First-principles data

formula	symmetry	theory	result
CoNi4Si10	R-3m	MACE-MPA-0 (machine-learned potential)	cell volume (hexagonal axes) 600.3 Å³; number of formula units Z 3; volume per atom 13.34 Å³
Ta₂Nb₂Ru intermetallic	I4/mmm	DFT (PBEsol)	cell volume 166.3 Å³; number of atoms in the cell 10; volume per atom 16.63 Å³
Co6PdPt	Fm-3m	r2SCAN meta-GGA	cell volume 387.2 Å³; number of atoms in the cell 32
MnBF₅	Cmc2₁	r2SCAN+U+rVV10	cell volume 376.3 Å³; number of formula units Z 4; volume per atom 13.44 Å³
TlHPO₃	P2₁/c	r2SCAN+rVV10	cell volume 349.9 Å³; number of atoms in the cell 24; volume per atom 14.58 Å³
MgZrN2	R-3m	HSE06 hybrid DFT	cell volume (hexagonal axes) 136.4 Å³; number of formula units Z 3
MgO (magnesium oxide)	P6₃mc	SevenNet-0 (machine-learned potential)	cell volume 147.7 Å³; number of formula units Z 6
SnCs₂Cl₅I	I4mm	HSE06 hybrid DFT	cell volume (Z = 2) 656.2 Å³; volume per atom 36.46 Å³
Na₄P₄O₈N₄H₄·2H₂O	C2/c	r2SCAN meta-GGA	cell volume 1277 Å³; number of atoms in the cell 120; volume per atom 10.64 Å³
AlSc₂In intermetallic	Pmmm	MACE-MPA-0 (machine-learned potential)	cell volume 84.54 Å³; number of formula units Z 1
Ho4Sb3Te	Pm-3m	r2SCAN+rVV10	cell volume 229.9 Å³; number of formula units Z 1; volume per atom 28.74 Å³
K₂PbSnAs₂ (potassium lead tin arsenide)	P3m1	r2SCAN meta-GGA	cell volume 194.9 Å³; number of formula units Z 1